Computed values

Crystal	Symmetry	Method	Remark	Result
MnPt2Zn8	Immm	r2SCAN+rVV10	not the ground state	unit cell volume 315.3 Å³; number of atoms in the cell 22
FeCoB2	Pmc21	PBE	-	unit cell volume 62.76 Å³; number of formula units Z 2
Ru5RhPt2	P3m1	r2SCAN	-	unit cell volume 112.5 Å³; number of formula units Z 1
monoclinic InSe	C2/m	rev-vdW-DF2	-	unit cell volume 213.7 Å³; number of atoms in the cell 8
MgCd3HgSe5	R3m	PBEsol	-	unit cell volume (hexagonal axes) 836.3 Å³; number of formula units Z 3; volume per atom 27.88 Å³
PtGa	P213	r2SCAN	-	unit cell volume (8 atoms) 119.2 Å³
SrMgTe2	P4/mmm	r2SCAN	-	unit cell volume (Z = 1) 131.0 Å³
ordered Al0.75In0.25PS3Se	P1	r2SCAN	-	unit cell volume (24 atoms) 583.4 Å³; volume per atom 24.31 Å³
LaZn2GeN	Cmcm	PBEsol	-	unit cell volume 329.1 Å³; number of atoms in the cell 20
Ta3VMn2Os2	I4mm	MACE-MPA-0 (machine-learned potential)	-	unit cell volume (16 atoms) 234.6 Å³; volume per atom 14.66 Å³
NaGaTe2	R3m	rev-vdW-DF2	-	unit cell volume (hexagonal axes) 386.2 Å³; number of formula units Z 3
BaSrHf3S8	Cm	LDA	-	unit cell volume (Z = 2) 645.0 Å³
Bi3InSe3Te3	R3m	PBE+D3(BJ)	-	unit cell volume (hexagonal axes) 900.5 Å³; number of formula units Z 3
BaBiBO4	C2/m	MACE-MPA-0 (machine-learned potential)	-	unit cell volume (Z = 4) 453.0 Å³; volume per atom 16.18 Å³
PrNi5	P6/mmm	PBE+D3	-	unit cell volume 82.68 Å³; number of atoms in the cell 6
dhcp Pd	-	MEAM (force field)	-	unit cell volume 58.87 Å³; number of atoms in the cell 4; volume per atom 14.72 Å³
BaZnIn	C2/m	BEEF-vdW	-	unit cell volume (12 atoms) 374.8 Å³
Pt2CuGa	Cmmm	r2SCAN	-	unit cell volume 111.8 Å³; number of formula units Z 2
K2Mg2SbP	Imma	PBEsol	-	unit cell volume 677.4 Å³; number of formula units Z 4
PdH	Fm-3m	PBEsol	-	unit cell volume (8 atoms) 67.52 Å³
stannite-type Cu2ZnGeSe4	-	PBE0-1/3	-	unit cell volume 351.4 Å³; number of atoms in the cell 16
AgAlSeS	Cc	r2SCAN	-	unit cell volume (16 atoms) 365.4 Å³; volume per atom 22.84 Å³
NaPSe3	C2/m	r2SCAN	-	unit cell volume 535.2 Å³; number of atoms in the cell 20
LuInN2	P4/mmm	WC	-	unit cell volume 51.34 Å³; number of atoms in the cell 4